With r2SCAN+rVV10, we obtain for Pm-3m LaSn3(100) on R-3c Cr2O3(10-11) a smallest cross-interface atomic separation of 2.30 angstrom and an interface dipole Δ of -1.42 eV.
Calculations on thallium manganese fluoride (TlMnF4) (space group C2/c) with r2SCAN with spin–orbit coupling yield a magnetization due to electron spin of 0.51 T.
Calculations on AlMoSbO6 (space group P-31c) with r²SCAN yield a formation energy of -2.13 eV atom⁻¹.
With r²SCAN, we obtain for the (001) surface of tin iridium sulfide (SnIrS) (space group P21/c) (S-terminated, with Sn beneath) an isotropic part of the surface stress tensor (positive for tension) of -0.9 N/m.
With r²SCAN, we obtain for rubidium lithium fluoride (RbLi2F3) (space group Immm) (remark: without LO-TO splitting) an ω_max(Γ) of 475 1/cm.
With r2SCAN+U, we obtain for Ce3AmZr4O14 (space group R-3m) an electron effective mass in the ab plane of 12 m_e.
With r2SCAN+rVV10, we obtain for I-42d CuInSe2(110) on F-43m SiGe(110) a work of separation per unit interface area of 1.83 J/m2, a min. cross-interface atomic distance of 2.31 angstrom and an interface dipole Δ of -0.26 eV.
With r²SCAN, we obtain for Ba2SrV2O8 (space group R-3m) (remark: has imaginary modes; without LO-TO splitting) an ω_max(Γ) of 902 1/cm.